Calculated properties

BiInO4 in No. 13, electrons
functional: r²SCAN+SOC
remark: The undoped crystal's own electrons and holes change the coefficient by 10 μV/K or more up to 10¹⁹ per cm³ at 600 K and up to 10¹⁹ at 900 K, and the second set's often at heavier doping and lower temperature too. Those values hang on the gap, and on giving electrons and holes the same relaxation time. r2SCAN usually makes a gap too narrow. HSE06 gives these bands a gap of 1.16 eV
600 K Seebeck coefficient when doped to 1e+18 carriers per cubic centimeter: -165 μV K⁻¹
600 K Seebeck coefficient when doped to 1e+19 carriers per cubic centimeter: -140 μV K⁻¹
600 K Seebeck coefficient when doped to 1e+20 carriers per cubic centimeter: -52 μV K⁻¹

VOF in Pnma
functional: HSE06
calculated band-gap energy: 3.1 eV

HfZr2NbN4 in No. 123, (110) surface plane, 11.2 Å thick film
functional: HSE03
electron work function: 2.2 eV

NixGe1−xO (x = 0.75) in No. 225, random alloy
functional: r²SCAN+U
remark: The cell didn't keep the structure that is given, since its atoms moved up to 1.4 Å from their sites and it was strained by 12%, so its values are those of a distorted form
average Ni–O bond length: 2.23 Å
average Ge–O bond length: 2.53 Å

amorphous Si80B20 oxynitride with 40% N
functional: r²SCAN+rVV10
remark: a learned potential made the glass
harmonic phonon specific heat at 100 K: 0.215 J g⁻¹ K⁻¹
harmonic phonon specific heat at 150 K: 0.370 J g⁻¹ K⁻¹
harmonic phonon specific heat at 200 K: 0.508 J g⁻¹ K⁻¹
harmonic phonon specific heat at 250 K: 0.629 J g⁻¹ K⁻¹
harmonic phonon specific heat at room temperature: 0.733 J g⁻¹ K⁻¹
harmonic phonon specific heat at 400 K: 0.893 J g⁻¹ K⁻¹

MgZrTi3S8 in R-3m
functional: r2SCAN
bulk modulus B: 52 GPa

AlxMo1−xN (x = 0.625) in No. 186, random alloy
functional: r2SCAN
ΔEf: -0.9 eV per atom

K3Ir2O6 in No. 148
functional: r²SCAN shifted to the HSE06 gap
high-frequency relative permittivity: 13.4
Δn(λ → ∞): 3.624
birefringence at 589 nm: 0.642
direct optical absorption onset E_onset at 1 μm⁻¹: 1.05 eV
calculated absorption onset relative to the band gap: 0.03 eV

LiUO3 in R3c
functional: r²SCAN+U
average Bader volume of Li: 3.3 Å^3
average Bader volume of U: 15.4 Å^3
average Bader volume of O: 15.1 Å^3

C13H11ClCuN3 in No. 36
functional: r²SCAN+rVV10
E above hull: 166 meV/atom
atomization energy per atom: 5.12 eV per atom
mass per unit volume: 1.80 g/cc

La3AlO in No. 221, (110) surface plane, LaAlO termination above 2 La
functional: r²SCAN+rVV10
electron work function: 2.6 eV

HfZrLiAg in No. 99
functional: PBEsol
density of states within about 0.2 eV of the Fermi energy: 0.512 states/eV per atom
Drude plasma energy ħω_p averaged over directions: 4.144 eV
Drude ħω_p (ab-plane component): 4.110 eV
ħω_p,c: 4.213 eV
direction-averaged ρλ: 15.31 10⁻¹⁶ Ω m²
ρ0λ within the basal plane: 15.50 10⁻¹⁶ Ω m²

Pt3Zn in C2/m
functional: r2SCAN
C_abs/V of a small sphere in water (400–700 nm): 16 μm²/μm³
C_abs/V of a small sphere in water (700–1350 nm): 3.6 μm²/μm³

MoPt in No. 187, same cell size and shape as MoRu
functional: PBEsol
remark: without LO-TO splitting
top zone-centre optical mode: 249 cm-1

ScTi2Fe3 in No. 123
functional: PET-OMat-S (machine-learned potential)
mean atomic volume: 14 A^3/atom

BaPd2AsP in No. 139
functional: r2SCAN
C11: 141 GPa
C12: 52.8 GPa
C13: 42.8 GPa
C33: 106 GPa
C44: 46.4 GPa
C66: 30.2 GPa

Sr2Ga6O11 in Pnnm
functional: PBE0
mean atomic volume: 13 A^3/atom

AlIn3 in P63/mmc
functional: HSE06
mean atomic volume: 25 A^3/atom

Fr2Na3I2Br3 in No. 12
functional: PET-MAD-S 1.6 (machine-learned potential)
Hill shear modulus: 5.82 GPa
E_VRH: 15.33 GPa
Poisson's ratio νH in the Hill approximation: 0.316
speed of sound (longitudinal, polycrystalline): 2.259 km/s
speed of sound (shear waves, polycrystal): 1.172 km/s
elastic-constant Debye temperature TD: 114.7 K

CaCrSi4O10 in No. 130
functional: r²SCAN+U
n-type DOS effective mass: 0.67 m_e
effective density of states for electrons at room temperature: 1.4e+19 per cm³
energy distance to the next-lowest conduction band with the same spin orientation: 0.35 eV
m*_DOS,h: 37 m_e
hole effective density of states (Nv) at room temperature: 5.7e+21 per cm³
spacing between the uppermost valence band and the next one of like spin: 0.00 eV

BaSr3Ir in No. 4
functional: r²SCAN+rVV10
resistivity–mean free path product along the worst axis: 60.5 ×10⁻¹⁶ Ω m²

ZnGa2SiAs4 in No. 121, Ga-site vacancy (V_Ga)
functional: HSE06
remark: further charges may be stable
(2+/3+) defect level above the top of the valence band: 0.00 eV
(2+/3+) defect level below the bottom of the conduction band: 1.68 eV
(+/2+) defect level above the top of the valence band: 0.24 eV
(+/2+) defect level below the bottom of the conduction band: 1.44 eV
(-/+) defect level above the top of the valence band: 0.56 eV
(-/+) defect level below the bottom of the conduction band: 1.12 eV

Sc2NiAs2 in No. 186
functional: r2SCAN
average net Bader charge per Sc atom: 1.62 e
average net Bader charge per Ni atom: -0.41 e
average net Bader charge per As atom: -1.41 e

Rb2Na3ReO6 in No. 12
functional: r2SCAN
hole mass along an axis tilted 5° from [10−1]: 5.2 m_e
hole mass along an axis tilted 2° from [101]: 12 m_e
hole effective mass along b: 32 m_e